Y5LiIn4 in P4/mmm | DFT-PBEsol | unit-cell volume (10 atoms): 251.1 Å³
Mg2Zn2S3Se in R3m | DFT-r2SCAN | unit-cell volume (hexagonal axes): 523.6 Å³ | number of formula units Z: 3
LaRu2SiAs in I4mm | DFT-HSE06 | unit-cell volume (10 atoms): 179.0 Å³ | volume per atom: 17.90 Å³
Cu3Rh in Immm | DFT-HSE06 | unit-cell volume (Z = 2): 99.67 Å³
TbVB4 in Pbam | DFT-r2SCAN | unit-cell volume: 241.4 Å³ | number of formula units Z: 4
Ca3MgPBiI2 in Pm | r²SCAN+rVV10 | unit-cell volume (Z = 1): 251.8 Å³
nickel ditelluride in Pnnm | optB86b-vdW | unit-cell volume (6 atoms): 135.8 Å³ | volume per atom: 22.64 Å³
CBrN in I4mm | DFT (LDA) | unit-cell volume: 142.0 Å³ | number of atoms in the cell: 6 | volume per atom: 23.66 Å³
Sr3CrO5 in P63mc | r²SCAN+U | unit-cell volume (Z = 2): 299.9 Å³
2H-tungsten diselenide | rev-vdW-DF2 | unit-cell volume (Z = 2): 123.7 Å³
Cd2LaTaN4 in I-4m2 | TPSS | unit-cell volume (16 atoms): 229.7 Å³ | volume per atom: 14.35 Å³
VReBe4 in F-43m | DFT-r2SCAN | unit-cell volume: 229.4 Å³ | number of atoms in the cell: 24
CuAu-ordered Ga2AsP in P-4m2 | GFN1-xTB (tight binding) | unit-cell volume: 92.80 Å³ | number of formula units Z: 1
KScAg4O4 in I-4m2 | DFT-r2SCAN | unit-cell volume: 309.5 Å³ | number of formula units Z: 2
TlI-type tin monosulfide | rVV10 | unit-cell volume (Z = 4): 202.9 Å³
TaTiSi in I4/mmm | r²SCAN+SOC | unit-cell volume: 186.5 Å³ | number of formula units Z: 4 | volume per atom: 15.54 Å³
HfZrN in P3m1 | DFT-r2SCAN | unit-cell volume (3 atoms): 47.90 Å³
NbMo3Te8 in P-6m2 | rev-vdW-DF2 | unit-cell volume: 307.7 Å³ | number of formula units Z: 1
CsNiCrF6 in F-43m | DFT-PBE | unit-cell volume (36 atoms): 540.4 Å³
Co2IrNi3Ga2 in P-4m2 | CHGNet 0.3.0 (machine-learned potential) (remark: doubtful: it relaxed to a cell whose proportions differ from the given one's by over 8%) | unit-cell volume (8 atoms): 95.58 Å³ | volume per atom: 11.95 Å³
ZrAsO4 in Cm | DFT-r2SCAN | unit-cell volume (Z = 4): 357.4 Å³ | volume per atom: 14.89 Å³
Li5OBr3 in P4/mmm | DFT-r2SCAN | unit-cell volume: 146.2 Å³ | number of formula units Z: 1 | volume per atom: 16.24 Å³
Co3Ni3Pt in P6_3/m | DFT-r2SCAN | unit-cell volume (Z = 2): 160.2 Å³
monoclinic copper germanium sulfide | PET-OMAD-S (machine-learned potential) | unit-cell volume: 429.7 Å³ | number of formula units Z: 4